DFT results

formula	space group	theory	magnetic moment [μB/formula unit]
TiPt3S6Te2	P3m1	LDA	0.00
Ba4LaO5	I4	r2SCAN+rVV10	0.00